DFT results

Q: What does PBEsol give for Si: silicon with 3 B added and 4 Si removed, in charge state −1, structure d7fa20?
A: The energy from the start is -0.84 eV.